We ran r2SCAN on SiSn (space group Cm, no. 8) and found that its volume of the conventional unit cell (12 atoms) is 322.3 Å³.
We ran r2SCAN+D3(BJ) on WSe3 (space group P-421m) and found that its volume of the conventional unit cell (Z = 4) is 568.2 Å³.
When C4H14Cl2CoN2O6 (space group P2_1/c, no. 14) is calculated with HSE06, the unit-cell volume (Z = 2) is 635.4 Å³.
When W3Mo5 intermetallic (space group Fmmm, no. 69) is calculated with r2SCAN, the unit cell volume is 503.9 Å³ and the number of atoms in the cell is 32.
When ZrFe6Sn6 (space group P6/mmm) is calculated with r2SCAN, the unit-cell volume is 222.4 Å³ and the number of atoms in the cell is 13.
When potassium manganese fluoride (KMn2F6) (space group Fm-3m, no. 225) is calculated with PBE, the unit cell volume (36 atoms) is 533.9 Å³.
When SnPbSi4CGe5 (space group R3) is calculated with MACE-MPA-0 (machine-learned potential), the cell volume V (hexagonal axes, Z = 3) is 791.5 Å³.
When TiNb3C4 (space group Pmm2) is calculated with HSE06, the cell volume V (8 atoms) is 95.02 Å³ and the volume per atom is 11.88 Å³.